Calculated properties

| formula | symmetry | case | method | remark | result |
|---|---|---|---|---|---|
| Ba2Cu2US5 | C2/m | - | HSE06 | - | calculated Eg 1.69 eV |
| scandium pyrosilicate | #14 | (010) face | r²SCAN+rVV10 | - | surface ionization potential 7.65 eV |
| RbUO3Cl | #11 | (101) face, terminated by Cl (out of UCl), with O, U (out of UCl) and O beneath | r2SCAN | - | height of occupied surface states above the valence-band maximum (VBM) 0.35 eV; scalar surface stress ½ Tr f (positive if tensile) 0.0 N/m |
| Li2Ca2Si2O7 | P6122 | - | r²SCAN shifted to the HSE06 gap | - | static refractive index n(0) 1.63; high-frequency dielectric constant 2.66; refractive index n (λ = 589 nm) 1.64; long-wavelength refractive-index anisotropy 0.015; birefringence value (Δn) at λ = 589 nm 0.016; Abbe no. 66 |
| Ag3In2Ga | #63 | - | r2SCAN | - | DOS(EF) 0.35 per eV per atom |
| Ta4Nb5Ru | #123 | - | r2SCAN | metallic, and in good metals electrons carry most of the heat | Pugh's ductility index (B/G) 3.60; longitudinal sound velocity vL 4.75 km s⁻¹; transverse acoustic velocity 2.14 km s⁻¹; mean sound speed 2.41 km s⁻¹; characteristic Debye temperature Θ 276 K; amorphous limit of the lattice thermal conductivity 0.74 W/mK |
| Ba2CrCl6 | #14 | - | r²SCAN+U+rVV10 | - | convex hull distance ΔE_hull 1 meV atom⁻¹; crystal density 3.60 g cm⁻³ |
| Be3ZnGe4As8 | #81 | - | r2SCAN | - | crystal density 4.98 g cm⁻³; energy above the lowest-energy combination of other phases 10 meV atom⁻¹; energy of cohesion 3.44 eV atom⁻¹ |
| Zr6MnFe5 | #71 | - | r2SCAN | - | nearest-neighbour Zr–Fe distance 2.76 Å; nearest-neighbour Zr–Mn distance 2.84 Å |
| Cu2ZnIn2S5 | #20 | temperature: 300 | Boltzmann equation in r²SCAN | - | direction-averaged lattice contribution to the thermal conductivity at 300 K from Boltzmann transport theory at the r2SCAN level 7.47 W/mK; smallest principal value of the lattice thermal conductivity tensor at 300 K from the Boltzmann transport equation with r²SCAN 6.97 W/mK; κph anisotropy ratio (max/min, 300 K, r2SCAN-BTE) 1.13; mean phonon Γ/ω (r2SCAN, 300 K) 1.9 % |
| Be2Sn2PAs3 | C2 | +3% biaxial strain in the (001) plane, other dimensions held | HSE06 | - | lowest zone-center optical phonon frequency (negative if imaginary) 91.84 cm^-1 |
| paralstonite barium calcium carbonate | - | Ca self-interstitial, growth conditions most conducive to defect formation | r²SCAN with HSE06 band edges | further charges may be stable | defect formation energy at mid-gap 2.42 eV |
| LiTeO2Cl | P21/m | - | r²SCAN+rVV10 | - | Cl-site Vzz 6.67 ×10²¹ V/m²; quadrupole asymmetry parameter for chlorine 0.22; magnitude of the Cl quadrupole coupling constant 13.2 MHz; highest Cl NQR frequency 6.64 MHz |
| La2Pd4GaSn | #164 | - | r2SCAN | - | Fermi-level density of states g(EF) in the presence of SOC 0.57 per eV per atom |
| HoCuSb2 | P4/nmm | - | r2SCAN | - | nearest-neighbour Cu–Sb distance 2.65 Å; Sb–Sb nearest-neighbor distance 3.00 Å; nearest-neighbour Ho–Sb distance 3.14 Å |
| Sc5ZrP6 | #12 | - | r2SCAN | - | unscreened intraband plasma energy 3.71 eV; minimum unscreened ħω_p over polarizations 3.63 eV; position of the lowest plasmon resonance 17.88 eV; solar energy absorption of an opaque layer 58 %; daylight transmission at 10 nm thickness 31 %; energy width ΔE of the hyperbolic window 0.00 eV |
| CrB-type ScSi | Cmcm | at 300 K | r2SCAN | metallic, and in good metals electrons carry most of the heat; the lattice part leaves out scattering by electrons, so may be too high | Wiedemann–Franz estimate of κe at T = 300 K 41 W/mK; κL,a 32 W/mK; κph ∥ b 21 W/mK; c-axis lattice thermal conductivity 35 W/mK |
| AgCu2AsS4 | #121 | substitutional N impurity at the S site | r²SCAN with HSE06 band edges | - | (-/0) charge transition level above the VBM 0.04 eV; (-/0) charge transition level below the CBM 1.16 eV |
| C20H6F10N2 | #2 | - | r²SCAN+rVV10 | - | energy offset between the first and second valence bands 0.59 eV |
| Na2CeCrF8 | #2 | - | r²SCAN+U shifted to the HSE06 gap | - | direct optical absorption onset E_onset at 1 μm⁻¹ 3.56 eV; calculated energy difference ΔE (absorption onset minus band gap) 0.03 eV; direct optical absorption onset E_onset at 10 μm⁻¹ 8.42 eV; linear absorption coefficient (direct transitions, 589 nm) 0.00 per μm; ideal solar cell efficiency η (thickness L = 0.5 μm, direct absorption) 0.5 % |
| Nb2Co2Al | #127 | - | r2SCAN | - | interband part of Im ε(ω) at a photon energy of 3 eV 23; interband part of Im ε(ω) at a photon energy of 5 eV 11 |
| Sc6GeSb2Se3 | #12 | - | r2SCAN | - | unscreened intraband plasma energy 3.67 eV; minimum unscreened ħω_p over polarizations 3.54 eV; position of the lowest plasmon resonance 17.10 eV; solar energy absorption of an opaque layer 59 %; daylight transmission at 10 nm thickness 37 %; energy width ΔE of the hyperbolic window 0.00 eV |
| In4As3Se | #221 | - | r²SCAN+rVV10 | - | crystal density 6.90 g cm⁻³; energy above the lowest-energy combination of other phases 125 meV atom⁻¹; energy of cohesion 3.12 eV atom⁻¹; total DOS at the Fermi energy 0.30 per eV per atom |
| ordered CuTe0.75S0.25 | #31 | - | r²SCAN+rVV10 | - | crystal density 6.23 g cm⁻³; energy above the lowest-energy combination of other phases 42 meV atom⁻¹; energy of cohesion 3.47 eV atom⁻¹; total DOS at the Fermi energy 0.69 per eV per atom |